Simulation summary

## Sn2PTe (R-3m)
r²SCAN+rVV10 results
product of resistivity and electron mean free path along the least favourable axis: 14.5 ×10⁻¹⁶ Ω m²